Cs5CuPoO2 (P4/mmm) / r2SCAN+rVV10 / E_above_hull 0.0 meV atom⁻¹ / atomisation energy per atom 2.99 eV per atom / density ρ 4.80 g/cm3 / energy of formation including the spin-orbit interaction -1.173 eV per atom
rubidium manganese chromium oxide RbMnCr2O8 (No. 2) / r2SCAN+U / E_above_hull 11 meV atom⁻¹ / density ρ 3.29 g/cm3
Hf3Fe2Ni (P4/mmm) / r2SCAN meta-GGA / average DOS within approximately ±0.4 eV of the Fermi level 0.690 states/eV per atom
C6H5Cl2NO (P21/c) / r2SCAN meta-GGA / r2SCAN-calculated gap in the absence of spin-orbit effects 2.17 eV
intermetallic Ti2Co4IrPt (No. 123), 1 + 1 superlattice / DFT-LDA / V/N 11.9 Å³/atom
intermetallic CuAg6Au12 (No. 148) / r2SCAN meta-GGA / maximum ρλ over the transport axes 11.8 ×10⁻¹⁶ Ω m²
2H-silicon carbide, +1.5% shear strain between [1-100] and [0001] / DFT (PBEsol) / calculated minimum direct band gap 3.848 eV; vs measured: unstrained SiC (3C, F-43m): smallest direct gap 6.0 eV (298 K)
hafnium molybdenum arsenide HfMoAs (No. 189) / PBEsol + spin-orbit coupling / ħω_p 2.2 eV / RMS Fermi speed 0.28 ×10⁶ m/s / logarithmic average phonon frequency ω_log 17 meV / coupling-weighted RMS phonon energy 20 meV / product λ⟨ω²⟩ of electron-phonon coupling strength and mean-square phonon energy 120 meV² / median phonon energy weighted by α²F(ω)/ω 19 meV
intermetallic Cu6Zn5Al (No. 65) / r2SCAN meta-GGA / interband ε_2 at 0.5 eV 25 / interband ε_2 at 0.75 eV 6.2 / interband ε_2 at 1 eV 2.5 / interband ε_2 at 1.25 eV 1.3 / interband ε_2 at 1.5 eV 0.87 / interband ε_2 at 2 eV 1.3
zirconium indium carbide Zr2InC (No. 160) / r2SCAN meta-GGA / lowest ω_opt(Γ) (< 0 if imaginary) 81.28 cm^-1
SrYCoO4 (I4mm) / r2SCAN+U / electric field gradient V_zz at Co 1.34 ×10²¹ V/m² / EFG asymmetry (Co) 0.00 / Co NQCC (absolute value) 13.6 MHz / highest NQR transition frequency for Co 2.91 MHz
silver bismuth tin sulfide AgBiSnS3 (No. 11) / HSE06 + spin-orbit coupling / intrinsic Seebeck coefficient along the direction of highest electrical conductivity at 600 K 175 uV/K / intrinsic Seebeck coefficient along the direction of highest electrical conductivity at 900 K 70 uV/K / intrinsic thermopower along the second most conductive direction at 600 K -284 uV/K / intrinsic thermopower along the second most conductive direction at 900 K -226 uV/K / intrinsic Seebeck coefficient along the least conductive principal axis at 900 K -81 uV/K